DFT results

We ran HISS on In3Al3P5Bi (Cm) and found that its unit cell volume (Z = 2) is 582.9 Å³.
We ran r²SCAN on N1 Sc2 Y1 (R-3m) and found that its unit cell volume (hexagonal axes, Z = 3) is 237.2 Å³ and its volume per atom is 19.76 Å³.
When Au1 Fe1 V6 (Pm-3) is calculated with MS2, the unit cell volume (8 atoms) is 105.2 Å³.
We ran BEEF-vdW on Ag2 Be1 S3 Sn1 Te1 (P1) and found that its unit cell volume (8 atoms) is 194.6 Å³.
We ran CHGNet 0.3.0 (machine-learned potential) on Ba1 Fe1 O6 Os1 (P312) and found that its unit cell volume is 139.8 Å³, its number of atoms in the cell is 9 and its volume per atom is 15.53 Å³.
When Fe3 Ga1 (I4/mmm) is calculated with PBEsol (remark: not the ground state), the unit cell volume (Z = 2) is 91.16 Å³.
When Al2 Ru1 Si1 (P21/c) is calculated with r²SCAN, the unit cell volume is 229.0 Å³ and the number of formula units Z is 4.
We ran PBEsol on Bi3TiAl2O9 (P-3m1) and found that its unit cell volume is 167.0 Å³ and its number of formula units Z is 1.